Compound & Symmetry & Case & Functional & Computed energy gap [eV] \\
\hline
NaP$_{7}$ (sodium phosphide) & I4$_{1}$/acd, No. 142 & - & r²SCAN & 1.97 \\
ScRu$_{2}$P$_{2}$ (scandium ruthenium phosphide) & I4/mmm, No. 139 & (100) slab, 7.9 Å thick film & r2SCAN+SOC & 0.00 \\